First-principles data

Q: What does r2SCAN meta-GGA give for CuEr2B4O10 in P21/c, no. 14 (temp. 600 K)?
A: The cubic force at classical thermal amplitudes (% of harmonic) is 16, the four-phonon percentage of the total scattering rate of heat-carrying phonons is 8 and the coherence contribution to lattice thermal conductivity in percent is 23.

Q: What does r2SCAN+U give for BaCrB2O6 in P-1, no. 2?
A: The 44 component of the elastic stiffness tensor in Voigt notation is 22.8 GPa, the 55 component of the elastic stiffness tensor in Voigt notation is 29.5 GPa, the 66 component of the elastic stiffness tensor in Voigt notation is 101 GPa, the 14 component of the elastic stiffness tensor in Voigt notation is -16.3 GPa, the 15 component of the elastic stiffness tensor in Voigt notation is 15.3 GPa and the 16 component of the elastic stiffness tensor in Voigt notation is 6.9 GPa.

Q: What does HSE06 hybrid DFT give for SnAl5Ac3O14 in P321, no. 150?
A: The calculated band gap is 5.54 eV.

Q: What does r2SCAN meta-GGA give for NpSr2KO5 in Immm, no. 71?
A: The electron m* (∥ b) is 25 mₑ and the electron mass parallel to the c-axis is 26 mₑ.

Task: estimate the r2SCAN+U result for Co2ZnPbF8 in P2/m, no. 10.
Answer: ΔE_hull 75 meV per atom, density ρ 5.59 g/cm^3 and formation energy with SOC -2.372 eV per atom

Task: estimate the DFT-LDA result for MgCN2 in R-3m (-1% biaxial strain in the (11-20) plane).
Answer: calculated band gap 3.59 eV

Q: What does r2SCAN+rVV10 give for a tetragonal IrO2(100)/orthorhombic KNbO3(010) stack?
A: The minimum atom–atom distance between film and substrate is 1.96 Å and the interfacial dipole energy is 1.48 eV.

Task: estimate the HSE06 hybrid DFT result for a Vac_Te center in Ga2TeSe2 in I41md, no. 109 (remark: further charges may be stable).
Answer: (2+/0) transition level above the valence band 0.28 eV, (2+/0) transition level below the conduction band 2.24 eV, (0/-) acceptor level above the valence band 1.64 eV, (0/-) acceptor level below the conduction band 0.89 eV, (-/2-) double acceptor level above the valence band 1.81 eV and (-/2-) double acceptor level below the conduction band 0.72 eV

Q: What does r2SCAN+U give for CoV3Sb2P6O24 in P1, no. 1?
A: The electric field gradient Vzz at Co is 8.31 ×10²¹ V/m², the electric field gradient asymmetry η at the cobalt nucleus is 0.04, the modulus of the cobalt nuclear quadrupole coupling e²Qq/h is 84.4 MHz and the highest nuclear quadrupole resonance frequency of cobalt is 18.1 MHz.

Q: What does DFT (PBEsol) give for Fe2AlSi in P4/mmm?
A: The DOS near EF (about ±0.2 eV) is 0.876 states/eV per atom, the mean carrier speed at the Fermi energy is 2.821 10⁵ m/s, the Hill shear modulus is 138.3 GPa, the Young's modulus (Voigt–Reuss–Hill average) is 344.6 GPa, the C11 is 383.2 GPa and the C12 is 153.3 GPa.

Q: What does r2SCAN with HSE06 band edges give for paracostibite CoSbS?
A: The p-type doping limit above the VBM is -0.34 eV and the depth of the n-type pinning level below EC is -0.38 eV.

Task: estimate the v2-sregTM result for the (100) surface of TaRu in Cmmm (12.2 Å film).
Answer: DOS near EF (about ±0.2 eV) 0.972 states/eV per atom

Q: What does r2SCAN+rVV10 and PBEsol+U give for InMnAgTe3 in Cm, no. 8 (remark: signs depend on the cell's orientation)?
A: The d11 is -2.1 pC/N, the d12 is 1.0 pC/N, the d13 is 0.5 pC/N, the d15 is 4.3 pC/N, the d24 is -1.3 pC/N and the d26 is 0.1 pC/N.

Task: estimate the r2SCAN meta-GGA result for the (100) surface of MnGa4Al in I4/mcm.
Answer: γ_surf 1.06 J/m^2

Q: What does r2SCAN+rVV10 give for half-Heusler RhThSb?
A: The Th root mean square displacement (1D RMSD) at 298 K is 0.069 Å, the Rh root mean square displacement (1D RMSD) at 298 K is 0.091 Å and the Sb root mean square displacement (1D RMSD) at 298 K is 0.074 Å.

Task: estimate the HSE06 hybrid DFT result for N on O's site in CaGeO3 wollastonite in P-1 (site 2i at 0.26 0.32 0.27).
Answer: emission bandwidth at 300 K for hole capture by a center of charge -1 0.73 eV

Task: estimate the r2SCAN+rVV10 shifted to the HSE06 gap result for HfBa4As4 in P42/nmc, no. 137.
Answer: calculated absorption onset relative to the band gap 0.21 eV, threshold energy for direct absorption of 10 per micrometer 2.01 eV, optical absorption coefficient for vertical transitions at a wavelength of 589 nm 16 per μm and limiting efficiency of a 0.5-micrometre-thick solar cell based on the direct absorption spectrum 27.7 %

Q: What does r2SCAN meta-GGA give for a (331) slab of half-Heusler SnRhTa (terminated by Sn over Rh)?
A: The electron work function is 4.48 eV.

Q: What does r2SCAN meta-GGA give for AgBa2Tl2O6 in C2/m, no. 12?
A: The unscreened Drude plasma energy is 2.49 eV, the lowest principal unscreened plasma frequency is 0.22 eV, the lowest bulk plasmon energy is 1.44 eV, the interband absorption edge is 0.57 eV, the extent of the optically clear region above the plasmon energy is 1.04 eV and the opaque-surface solar absorptance α_sol is 73 %.

Q: What does r2SCAN meta-GGA give for TiLaN2 in P4/nmm, no. 129?
A: The opaque-surface solar absorptance α_sol is 56 %, the fraction of daylight transmitted by a 10-nm-thick film is 79 %, the energy width ΔE of the hyperbolic window is 0.00 eV and the average interband contribution to Im(ε) in the 800–2500 nm range is 16.

Q: What does r2SCAN+rVV10 give for ThNa2K2Se4 in C2/m, no. 12?
A: The electron effective mass m* is 1.10 mₑ.

Q: What does r2SCAN-L give for Rb2Zn3Cd5P2As4 in Fmm2 (remark: doubtful: it includes the strain energy of another functional's geometry)?
A: The formation energy per atom is -0.29 eV per atom.

Task: estimate the r2SCAN+U result for KFeO4C in Pnma, no. 62.
Answer: density ρ 3.21 g/cm^3

Task: estimate the r2SCAN+rVV10 result for MgCeNa2Te4 in P2/m, no. 10.
Answer: volume per atom 30.5 Å^3/atom